DFT results

formula	symmetry	theory	remark	result
Ba3 O4 Sr1	No. 221	HSE	-	magnetic moment 0.00 μB per formula unit
Ba5 Hf4 K1 O18 Ru1 Tc1	No. 10	r²SCAN	-	total spin moment 0.00 μB/formula unit
B4 Fe1 Mo3	No. 6	r²SCAN	another spin order may be lower	net magnetic moment 3.03 μB/formula unit
Se2 Te1	No. 5	r2SCAN+rVV10	-	net magnetic moment 0.00 μB per formula unit
Cr1 F6 Li1 Rb2	No. 225	r²SCAN	-	total spin moment per formula unit 3.0 μB
Np1 Sb1 Se1	No. 129	r²SCAN	another spin order may be lower	magnetic moment 4.00 μB/formula unit
Fe2 La3 N3 Si2	No. 139	r²SCAN	-	total magnetic moment 3.87 μB per formula unit
Cu4 Fe1 Mn1 O6	No. 8	r2SCAN+U	-	total magnetic moment per formula unit 0.00 μB
Ce2SeF4	R-3m	HSE03	other calculations of this phase find no net moment	magnetic moment 2.00 μB per formula unit
Al1 Pt1 Sc1 Zn1	No. 216	r²SCAN	-	net moment per formula unit 0.00 μB
MnRuPdAl	F-43m	HSE	not the ground state	magnetic moment per formula unit 4.61 μB
Sr3Li2Fe2O5Se2	I4/mmm	LDA	another spin order may be lower	total magnetization per formula unit 7.29 μ_B
Gd1 Rh1	No. 221	BLYP	in its own antiferromagnetic order	total magnetic moment per formula unit 0.00 μB
Se4 Sn1 V1	No. 164	r2SCAN+rVV10	another spin order may be lower	magnetic moment 1.05 μB/formula unit
B2 Ba1 Be2 O6	No. 15	r²SCAN	-	net moment 0.00 μB/formula unit
BaCu2SnSe4	Ama2	r2SCAN+rVV10	-	magnetic moment 0.00 μB/formula unit
Cd1 Ge3 In6 Mg2 P12	No. 23	r²SCAN	-	magnetic moment 0.00 μB per formula unit
Ba6 Cd2 In1	No. 69	LDA	-	total spin moment 0.00 μB/formula unit
In5B6	C2/m	r²SCAN	-	magnetic moment 0.00 μB/formula unit
Co2 Dy1 Ti2	No. 139	LDA (VWN)	another spin order may be lower	magnetic moment 4.98 μB per formula unit
Bi1 In1 Li2 S4	No. 74	r²SCAN	-	magnetic moment per formula unit 0.00 μB
As3 Ba2 Cu1 Mn2	No. 194	r²SCAN	-	magnetic moment 0.00 μB per formula unit
AgZn2GaS4	I-42m	HSE	-	magnetic moment 0.00 μB/formula unit
Cu1 Ni3 O4	No. 65	r2SCAN+U	the magnetic order is undecided	magnetic moment 0.00 μB per formula unit
Co6 Ir1	No. 164	LDA	-	magnetic moment 9.02 μB/formula unit
Pd4 Si1	No. 87	r²SCAN	-	magnetic moment per formula unit 0.00 μB
As4 Ba2 Cd2 Mg1	No. 12	r2SCAN+rVV10	-	net moment 0.00 μB/formula unit
Fe2 Pd1 S4	No. 14	HSE06+D3	-	total magnetization 0.00 μB per formula unit
Tl3ErBr6	C2	r2SCAN+rVV10	4f moments left out	total magnetic moment 0.00 μB/formula unit
Hf1 Pt1 Re1 Se6	No. 156	r2SCAN+rVV10	another spin order may be lower	total magnetic moment 2.64 μB/formula unit
LT-Mg2NiH4	-	r²SCAN	-	net moment per formula unit 0.00 μB
rhombohedral Th2Fe7	R-3m	r²SCAN	-	magnetic moment 15.59 μB per formula unit